DFT results

Mg2PtAg in Fm-3m by r2SCAN -> G 36.5 GPa, Young modulus 97.8 GPa, transverse contraction ratio 0.34, density 8.81 g/cc, hydrostatic bulk modulus 101 GPa, elastic anisotropy (universal index) 3.0